DFT results

crystal & space group & method & result \\
\hline
TaV2N & C2/m & r²SCAN+SOC & unit cell volume (Z = 2) 98.61 Å³ \\
NiHf2N2 & P-3m1 & r2SCAN meta-GGA & unit-cell volume 71.35 Å³; number of formula units Z 1 \\
Mn2V3O8 & P6_3mc & r²SCAN+rVV10 & cell volume V 272.0 Å³; number of atoms in the cell 26 \\
TiTaNbC3 & P3m1 & SevenNet-0 (machine-learned potential) & unit cell volume (Z = 1) 65.84 Å³ \\
SrCd2Ge2 & I4/mmm & r2SCAN meta-GGA & cell volume 239.4 Å³; number of atoms in the cell 10 \\
Li3(O2)F & R-3m & rev-vdW-DF2 & volume of the conventional unit cell (hexagonal axes, Z = 6) 298.4 Å³ \\
LiBaAlAs2 & Fddd & r2SCAN meta-GGA & unit-cell volume 1887 Å³; number of atoms in the cell 80 \\
Cs2RbCoF6 & Fm-3m & r2SCAN meta-GGA & unit cell volume (Z = 4) 738.4 Å³; volume per atom 18.46 Å³ \\
AgPt & P4/mmm & vdW-DF-cx & conventional cell volume 31.94 Å³; number of formula units Z 1; volume per atom 15.97 Å³ \\
RePt2 & Immm & r2SCAN meta-GGA & unit cell volume (Z = 2) 89.10 Å³ \\
Mg3ZnSi4N8 & C2 & HSE06 hybrid DFT & unit-cell volume 334.3 Å³; number of formula units Z 2 \\
Eu2OsH6 & Fm-3m & r2SCAN meta-GGA & cell volume V 421.9 Å³; number of formula units Z 4; volume per atom 11.72 Å³ \\
HfSn3O8 & I-42m & optB86b-vdW & cell volume 274.4 Å³; number of formula units Z 2; volume per atom 11.43 Å³ \\
BiGaAl2Sb4 & P-4m2 & r2SCAN meta-GGA & unit cell volume 259.9 Å³; number of formula units Z 1; volume per atom 32.49 Å³ \\
GdFeO3-type BaZrS3 & - & r2SCAN meta-GGA & unit-cell volume (Z = 4) 503.0 Å³; volume per atom 25.15 Å³ \\
antiperovskite Ni3InN & - & r2SCAN meta-GGA & cell volume (Z = 1) 56.50 Å³ \\
Ba4ZrO6 & R-3c & r2SCAN meta-GGA & unit cell volume (hexagonal axes) 1214 Å³; number of formula units Z 6 \\
Cs3AlCl6 & Fm-3m & r²SCAN+rVV10 & unit cell volume 1330 Å³; number of atoms in the cell 40 \\
Ti5C2N3 & Immm & HSE06 hybrid DFT & unit cell volume (20 atoms) 191.3 Å³ \\
Hf3SnN2 & P63/mmc & r2SCAN meta-GGA & unit-cell volume 178.2 Å³; number of formula units Z 2; volume per atom 14.85 Å³ \\
Ca7Gd2O10 & R-3m & r2SCAN meta-GGA & volume of the conventional unit cell (hexagonal axes, 57 atoms) 834.5 Å³ \\
ordered ZnSe0.2Te0.8 & R-3m & SevenNet-0 (machine-learned potential) & cell volume V (hexagonal axes, 30 atoms) 689.1 Å³; volume per atom 22.97 Å³ \\
cinnabar HgTe & - & DFT (PBE) & volume of the unit cell (Z = 3) 202.5 Å³ \\
r-BS & R-3m & rev-vdW-DF2 & unit cell volume (hexagonal axes, Z = 6) 163.9 Å³; volume per atom 13.66 Å³ \\
Sr2Cu2ZnO2S2 & I4/mmm & HSE06 hybrid DFT & volume of the conventional unit cell (Z = 2) 285.7 Å³ \\
W7Ge3 & P21/m & r2SCAN meta-GGA & cell volume V 1442 Å³; number of atoms in the cell 80; volume per atom 18.02 Å³ \\
SnSi4Ge4C & Cm & r2SCAN meta-GGA & volume of the unit cell 398.5 Å³; number of formula units Z 2; volume per atom 19.92 Å³ \\
ordered NbAs0.5P0.5 & Cc & PET-MAD-S 1.6 (machine-learned potential) & volume of the unit cell (32 atoms) 536.1 Å³ \\
HfTaIr2SnBi & P-4m2 & r2SCAN meta-GGA & cell volume 125.2 Å³; number of formula units Z 1 \\
AcRhTe & P2_13 & r2SCAN meta-GGA & unit cell volume (12 atoms) 330.5 Å³ \\
ordered In0.25Ga0.5Al0.25As & I-42m & DFT (PBEsol) & volume of the conventional unit cell (16 atoms) 384.6 Å³ \\
Mn2PtNi9 & P4/mmm & MACE-MPA-0 (machine-learned potential) & unit cell volume (12 atoms) 140.4 Å³; volume per atom 11.70 Å³ \\